Calculations on Hg5Se4S in R3m, rhombohedral with r2SCAN+rVV10, for its lowest face yield a surface energy of 0.31 J/m² and a surface ionisation energy of the face of 5.52 eV.
With r2SCAN, for its lowest face, we obtain for Zr3TaC4 in Pm-3m, cubic a surface energy of 1.64 J/m² and a work function of 3.52 eV.